First-principles data

We ran DD-RSH-CAM on lithium on the zinc site (Li_{Zn}) in CaZnO₂ in Pna2₁ and found that its transition level (-/+) above E_v is 2.12 eV and its transition level (-/+) below E_c is 3.37 eV. We ran r²SCAN on a neutral oxygen vacancy (V_{O}) in Sc₃O in P6₃/mcm (24-atom cell, O-rich) and found that its E_f is 6.49 eV. We ran PBEsol+DMFT on SnVS₄ in R3m (on the lattice of SnMoS4) and found that its maximum dynamically screened moment of a d shell in the paramagnetic state is 0.638 μ_B, its instantaneous d-shell moment (maximum over sites) is 1.849 μ_B and its QP mass enhancement is 1.600. When ScNb₅C₆ in C2/m is calculated with r²SCAN, the worst-axis ρ_0λ is 14.1 ×10⁻¹⁶ Ω m².